{"compound": "Ti2CuAl", "space_group": "#156", "method": "EAM (force field)", "lowest optical phonon at the zone centre (negative if imaginary) [cm⁻¹]": 72.39}